DFT results

Li5GaGe2O8 (P21) was studied in r²SCAN, where its volume of the conventional unit cell equals 345.3 Å³ and its number of atoms in the cell equals 32. Within r2SCAN+rVV10, IrAlF6 (R-3) is found to have a volume of the conventional unit cell (hexagonal axes) of 263.4 Å³ and a number of atoms in the cell of 24. L11 CuNi (R-3m) was studied in HSE (remark: doubtful), where its volume of the conventional unit cell (hexagonal axes) equals 70.51 Å³ and its number of atoms in the cell equals 6. Mg2Cd4ZnTe7 (R3m) was studied in r²SCAN, where its volume of the conventional unit cell (hexagonal axes) equals 1422 Å³ and its number of atoms in the cell equals 42. HgF2 (P42/mnm) was studied in MACE-MPA-0 (machine-learned potential), where its volume of the conventional unit cell equals 106.0 Å³ and its number of atoms in the cell equals 6. Al3Si2 (Pmma) was studied in r²SCAN, where its volume of the conventional unit cell equals 355.4 Å³ and its number of formula units Z equals 4. Sr4Li4Cu3AgO8 (Pm) was studied in r²SCAN, where its volume of the conventional unit cell (Z = 1) equals 285.2 Å³. Within r²SCAN, In2Pb5 (R-3m) is found to have a volume of the conventional unit cell (hexagonal axes, 21 atoms) of 632.2 Å³ and a volume per atom of 30.11 Å³. Hf3NbN4 (Pmmm) was studied in BLYP, where its volume of the conventional unit cell equals 95.61 Å³ and its number of atoms in the cell equals 8. Nb2W2Mo3 (C2/m) was studied in PET-OMat-S (machine-learned potential), where its volume of the conventional unit cell equals 231.4 Å³ and its number of atoms in the cell equals 14. Within r²SCAN, HfFe4Al8 (I4/mmm) is found to have a volume of the conventional unit cell (26 atoms) of 363.5 Å³. Zr2CN (I41/amd) was studied in HSE, where its volume of the conventional unit cell equals 198.2 Å³, its number of formula units Z equals 4 and its volume per atom equals 12.39 Å³.